Calculated properties

We ran DFT (r2SCAN) on Eu2BiS4 (space group Pnma) and found that its elastic constant (C44) is 38.2 GPa, its elastic constant (C55) is 27.7 GPa and its elastic constant (C66) is 34.1 GPa.
We ran DD-r2SCANH on GdCuO2 (space group P63/mmc) and found that its largest spin moment on one atom is 6.947 μB.
We ran DFT (r2SCAN) on Mg9In2Bi (space group P4/mmm) (remark: metallic, and in good metals electrons carry most of the heat) and found that its bulk over shear modulus is 2.10, its longitudinal sound speed is 4.25 km/s, its transverse sound speed is 2.29 km/s, its mean sound speed is 2.56 km/s, its Debye temperature is 268 K and its minimum lattice thermal conductivity is 0.61 W/(m K).
We ran DFT (r2SCAN) on La3Ga4Al2 (space group C2/m) and found that its resistivity times mean free path along worst axis is 28.9 ×10⁻¹⁶ Ω m².